First-principles data

formula & space group & system & functional & upper cut-off frequency enclosing 50% of the integrated spectral thermal conductivity κ(ω) for 100 nm grains [1/cm] & upper cut-off frequency enclosing 90% of the integrated spectral thermal conductivity κ(ω) for 100 nm grains [1/cm] \\
\hline
Ca$_{2}$N$_{8}$Si$_{5}$ & Cc, no. 9 & at 300 K & r²SCAN & 118 & 518 \\
Ba$_{2}$O$_{6}$RhZn & Fm$\bar{3}$m, no. 225 & at 600 K & r²SCAN & 81 & 428 \\